First-principles data

At the r2SCAN meta-GGA level, Zn3SiO5 (space group R3m) shows a net moment per formula unit of 0.00 μB.

According to DFT (PBEsol), tetragonal Fe₇InN₂ (iron indium nitride) (space group P4/mmm, tetragonal) (remark: another spin order may be lower) has a magnetic moment of 12.10 μB per formula unit.